First-principles data

4H-SiC (space group P63mc), Ru on C's site, site 2a at 0 0 0.19 by DD-RSH-CAM => no-phonon line energy for electron trapping by the defect in charge state +1 2.33 eV, PL band width W(300 K) for electron capture by the +1 state 0.59 eV
fergusonite YNbO4 (space group C2/c), Zr on Y's site by r2SCAN with HSE06 band edges (remark: further charges may be stable) => no-phonon line energy for hole trapping by the defect in charge state 0 4.24 eV, relaxation energy for hole capture in charge state 0 0.90 eV, avg. phonon energy (h⁺ capture at q = 0) 78 meV, HR factor S, lower limit (h⁺ capture, charge state 0) 11.5, classical NMP hole-capture barrier (initial charge state 0) 3.12 eV, luminescence band maximum for radiative capture of a hole by the defect with charge 0 3.35 eV
CaV2O6 (space group #12), La dopant on a Ca site (La_Ca) by r2SCAN with HSE06 band edges => no-phonon line energy for hole trapping by the defect in charge state 0 3.45 eV, relaxation energy for hole capture in charge state 0 0.36 eV, luminescence band maximum for radiative capture of a hole by the defect with charge 0 3.10 eV, PL FWHM (300 K, hole capture, initial charge 0) 0.32 eV
wurtzite BeO, Cu in an interstitial position (Cu_i) by HSE06 (remark: further charges may be stable) => no-phonon line energy for electron trapping by the defect in charge state +2 6.67 eV, reorganisation energy λ for electron capture by a centre of charge +2 1.01 eV, mean phonon energy Eph for capture of an electron by the +2 charge state 127 meV, classical electron capture barrier for charge state +2 7.95 eV, vertical emission energy for radiative electron capture by the +2 state 5.66 eV, PL band width W(300 K) for electron capture by the +2 state 0.85 eV
CuBSe2 (space group #33), antisite Se on the B sublattice (SeB) by r2SCAN with HSE06 band edges => no-phonon line energy for electron trapping by the defect in charge state 0 1.76 eV, reorganisation energy λ for electron capture by a centre of charge 0 0.26 eV, mean phonon energy Eph for capture of an electron by the 0 charge state 36 meV, classical electron capture barrier for charge state 0 2.16 eV, vertical emission energy for radiative electron capture by the 0 state 1.50 eV, PL band width W(300 K) for electron capture by the 0 state 0.29 eV
tetradymite-type Bi2TeSe2, Sn dopant on a Bi site (SnBi) by r2SCAN+rVV10 with HSE06 band edges (remark: further charges may be stable) => no-phonon line energy for electron trapping by the defect in charge state 0 0.72 eV, reorganisation energy λ for electron capture by a centre of charge 0 0.23 eV, mean phonon energy Eph for capture of an electron by the 0 charge state 15 meV, lower bound on the electron–phonon coupling strength (Huang–Rhys S) for electron capture at defect charge 0 14.6, classical electron capture barrier for charge state 0 0.27 eV, vertical emission energy for radiative electron capture by the 0 state 0.49 eV
tetragonal SrSnO3, Al dopant on a Sn site (AlSn) by r2SCAN with HSE06 band edges (remark: further charges may be stable) => no-phonon line energy for electron trapping by the defect in charge state 0 2.28 eV, reorganisation energy λ for electron capture by a centre of charge 0 1.01 eV, mean phonon energy Eph for capture of an electron by the 0 charge state 56 meV, lower bound on the electron–phonon coupling strength (Huang–Rhys S) for electron capture at defect charge 0 18.1, classical electron capture barrier for charge state 0 0.39 eV, vertical emission energy for radiative electron capture by the 0 state 1.26 eV
Gd2S3-type Y2O3, S dopant on an O site (SO), site 4c at 0.03 0.25 0.39 by r2SCAN with HSE06 band edges (remark: further charges may be stable) => no-phonon line energy for electron trapping by the defect in charge state +2 2.64 eV
Bi25GaO39 (space group #1), interstitial Ga (Ga_i) by r2SCAN with HSE06 band edges (remark: further charges may be stable) => no-phonon line energy for hole trapping by the defect in charge state +1 1.91 eV, relaxation energy for hole capture in charge state +1 0.71 eV, avg. phonon energy (h⁺ capture at q = +1) 45 meV, classical NMP hole-capture barrier (initial charge state +1) 0.51 eV, luminescence band maximum for radiative capture of a hole by the defect with charge +1 1.20 eV, PL FWHM (300 K, hole capture, initial charge +1) 0.50 eV
PrInO3 perovskite, interstitial O (O_i) by r2SCAN with HSE06 band edges => no-phonon line energy for hole trapping by the defect in charge state -2 2.17 eV, relaxation energy for hole capture in charge state -2 1.19 eV, avg. phonon energy (h⁺ capture at q = -2) 34 meV, HR factor S, lower limit (h⁺ capture, charge state -2) 35.3, classical NMP hole-capture barrier (initial charge state -2) 0.20 eV, luminescence band maximum for radiative capture of a hole by the defect with charge -2 0.98 eV
Mg2NbN3 (space group #15), antisite Mg on the Nb sublattice (MgNb) by r2SCAN with HSE06 band edges => no-phonon line energy for electron trapping by the defect in charge state -2 1.31 eV, reorganisation energy λ for electron capture by a centre of charge -2 0.52 eV, mean phonon energy Eph for capture of an electron by the -2 charge state 63 meV, lower bound on the electron–phonon coupling strength (Huang–Rhys S) for electron capture at defect charge -2 8.3, vertical emission energy for radiative electron capture by the -2 state 0.79 eV
B2AsP (space group P-4m2), B vacancy by r2SCAN with HSE06 band edges (remark: further charges may be stable) => no-phonon line energy for electron trapping by the defect in charge state 0 0.95 eV, reorganisation energy λ for electron capture by a centre of charge 0 0.10 eV, mean phonon energy Eph for capture of an electron by the 0 charge state 55 meV, lower bound on the electron–phonon coupling strength (Huang–Rhys S) for electron capture at defect charge 0 1.8, classical electron capture barrier for charge state 0 1.88 eV, vertical emission energy for radiative electron capture by the 0 state 0.85 eV
BaWO4-II, C dopant on an O site (CO), site 4e at 0.22 0.73 0.55 by r2SCAN with HSE06 band edges (remark: further charges may be stable) => no-phonon line energy for hole trapping by the defect in charge state +1 2.58 eV, relaxation energy for hole capture in charge state +1 1.22 eV, avg. phonon energy (h⁺ capture at q = +1) 69 meV, luminescence band maximum for radiative capture of a hole by the defect with charge +1 1.36 eV, PL FWHM (300 K, hole capture, initial charge +1) 0.73 eV
La3InO6 (space group #36), O-site vacancy (VO), site 8b at 0.16 0.01 0.27 by r2SCAN with HSE06 band edges (remark: further charges may be stable) => no-phonon line energy for hole trapping by the defect in charge state +1 3.45 eV, relaxation energy for hole capture in charge state +1 0.84 eV, avg. phonon energy (h⁺ capture at q = +1) 41 meV, HR factor S, lower limit (h⁺ capture, charge state +1) 20.2, classical NMP hole-capture barrier (initial charge state +1) 2.03 eV, luminescence band maximum for radiative capture of a hole by the defect with charge +1 2.61 eV
CaAl2O4 (space group #11), Li dopant on a Ca site (LiCa) by r2SCAN with HSE06 band edges (remark: further charges may be stable) => no-phonon line energy for electron trapping by the defect in charge state 0 5.55 eV, reorganisation energy λ for electron capture by a centre of charge 0 1.27 eV, mean phonon energy Eph for capture of an electron by the 0 charge state 72 meV, lower bound on the electron–phonon coupling strength (Huang–Rhys S) for electron capture at defect charge 0 17.5, classical electron capture barrier for charge state 0 3.62 eV, vertical emission energy for radiative electron capture by the 0 state 4.28 eV
Cu2Ga2TeS3 (space group C2), Tm on Cu's site by r2SCAN with HSE06 band edges (remark: further charges may be stable) => no-phonon line energy for hole trapping by the defect in charge state +1 1.04 eV, relaxation energy for hole capture in charge state +1 0.56 eV, avg. phonon energy (h⁺ capture at q = +1) 19 meV, HR factor S, lower limit (h⁺ capture, charge state +1) 29.8, classical NMP hole-capture barrier (initial charge state +1) 0.10 eV, luminescence band maximum for radiative capture of a hole by the defect with charge +1 0.48 eV
clinoenstatite (MgSiO3) (space group #14), interstitial Mg (Mg_i) by r2SCAN with HSE06 band edges (remark: further charges may be stable) => no-phonon line energy for hole trapping by the defect in charge state 0 4.76 eV, relaxation energy for hole capture in charge state 0 2.72 eV, luminescence band maximum for radiative capture of a hole by the defect with charge 0 2.05 eV, PL FWHM (300 K, hole capture, initial charge 0) 1.06 eV
BaMgO2 (space group Cmcm), Cr on Mg's site by r2SCAN with HSE06 band edges => no-phonon line energy for hole trapping by the defect in charge state +1 2.64 eV, relaxation energy for hole capture in charge state +1 1.38 eV, avg. phonon energy (h⁺ capture at q = +1) 68 meV, HR factor S, lower limit (h⁺ capture, charge state +1) 20.4, classical NMP hole-capture barrier (initial charge state +1) 0.28 eV, luminescence band maximum for radiative capture of a hole by the defect with charge +1 1.25 eV
As2Se3 (space group #12), antisite Se on the As sublattice (SeAs), site 4i at 0.12 0 0.43 by r2SCAN+rVV10 with HSE06 band edges => no-phonon line energy for electron trapping by the defect in charge state +1 0.66 eV, reorganisation energy λ for electron capture by a centre of charge +1 0.52 eV, mean phonon energy Eph for capture of an electron by the +1 charge state 12 meV, lower bound on the electron–phonon coupling strength (Huang–Rhys S) for electron capture at defect charge +1 44.6, classical electron capture barrier for charge state +1 0.01 eV
calcite-type ScBO3, Zr dopant on a Sc site (ZrSc) by r2SCAN with HSE06 band edges (remark: further charges may be stable) => no-phonon line energy for hole trapping by the defect in charge state 0 5.32 eV
MgO (space group #225), Pt in an interstitial position (Pt_i) by HSE06 (remark: further charges may be stable) => no-phonon line energy for electron trapping by the defect in charge state +1 3.83 eV, reorganisation energy λ for electron capture by a centre of charge +1 1.48 eV, mean phonon energy Eph for capture of an electron by the +1 charge state 65 meV, lower bound on the electron–phonon coupling strength (Huang–Rhys S) for electron capture at defect charge +1 22.7, classical electron capture barrier for charge state +1 0.93 eV, vertical emission energy for radiative electron capture by the +1 state 2.35 eV
La3YO6 (space group R-3), F on O's site, site 18f at 0.03 0.21 0.41 by r2SCAN with HSE06 band edges => no-phonon line energy for hole trapping by the defect in charge state 0 4.95 eV, relaxation energy for hole capture in charge state 0 1.14 eV, avg. phonon energy (h⁺ capture at q = 0) 42 meV, HR factor S, lower limit (h⁺ capture, charge state 0) 27.1, luminescence band maximum for radiative capture of a hole by the defect with charge 0 3.81 eV
Li3NbO4 (space group P2/c), Cl on O's site, site 4g at 0.26 0.14 0.02 by r2SCAN with HSE06 band edges (remark: further charges may be stable) => no-phonon line energy for hole trapping by the defect in charge state 0 4.04 eV, relaxation energy for hole capture in charge state 0 1.21 eV, avg. phonon energy (h⁺ capture at q = 0) 66 meV, HR factor S, lower limit (h⁺ capture, charge state 0) 18.2, classical NMP hole-capture barrier (initial charge state 0) 1.67 eV, luminescence band maximum for radiative capture of a hole by the defect with charge 0 2.84 eV
CdP2 (space group #33), Se dopant on a P site (SeP), site 4a at 0.01 0.73 0.15 by r2SCAN with HSE06 band edges (remark: further charges may be stable) => no-phonon line energy for hole trapping by the defect in charge state -1 1.44 eV, relaxation energy for hole capture in charge state -1 0.39 eV, avg. phonon energy (h⁺ capture at q = -1) 19 meV, HR factor S, lower limit (h⁺ capture, charge state -1) 20.9, classical NMP hole-capture barrier (initial charge state -1) 0.70 eV, luminescence band maximum for radiative capture of a hole by the defect with charge -1 1.05 eV
CaSnF6 (space group #148), F-site vacancy (VF) by r2SCAN with HSE06 band edges => no-phonon line energy for hole trapping by the defect in charge state 0 5.43 eV, relaxation energy for hole capture in charge state 0 2.41 eV, avg. phonon energy (h⁺ capture at q = 0) 43 meV, HR factor S, lower limit (h⁺ capture, charge state 0) 55.3, classical NMP hole-capture barrier (initial charge state 0) 0.95 eV, luminescence band maximum for radiative capture of a hole by the defect with charge 0 3.02 eV
AgMgVO4 (space group #62), Sr dopant on an Ag site (Sr_Ag) by r2SCAN with HSE06 band edges (remark: further charges may be stable) => no-phonon line energy for hole trapping by the defect in charge state 0 2.62 eV, relaxation energy for hole capture in charge state 0 0.90 eV, avg. phonon energy (h⁺ capture at q = 0) 72 meV, HR factor S, lower limit (h⁺ capture, charge state 0) 12.5, classical NMP hole-capture barrier (initial charge state 0) 0.83 eV, luminescence band maximum for radiative capture of a hole by the defect with charge 0 1.73 eV
Au(SeO3)Cl (space group #2), interstitial O (O_i) by r2SCAN+rVV10 with HSE06 band edges (remark: further charges may be stable) => no-phonon line energy for electron trapping by the defect in charge state +1 2.22 eV, reorganisation energy λ for electron capture by a centre of charge +1 1.26 eV, vertical emission energy for radiative electron capture by the +1 state 0.95 eV, PL band width W(300 K) for electron capture by the +1 state 0.62 eV